First-principles data

LiNbO3-type ZnGeO3 (space group R3c), -1% uniaxial strain along [11-20] by r2SCAN -> volume 9.4 Å³/atom
La3YV4O16 (space group C222) by r2SCAN (remark: signs depend on the cell's orientation) -> piezoelectric charge constant (d14) -0.7 pC/N, piezoelectric charge constant (d25) 1.1 pC/N, piezoelectric charge constant (d36) 1.0 pC/N
LiMg2BTe4 (space group I-42m) by B3LYP, of the electrons alone, at long wavelengths -> linear birefringence 0.049, real part of the refractive index 2.351
BaBe2Si2O7 (space group Pmn2_1), Be vacancy by r2SCAN with HSE06 band edges (remark: further charges may be stable) -> ZPL of the conduction-band-to-defect transition (initial charge state -1) 5.39 eV, mean phonon energy ħω for electron capture at q = -1 76 meV, photoluminescence peak energy for radiative recombination of a conduction-band electron with the defect in charge state -1 4.29 eV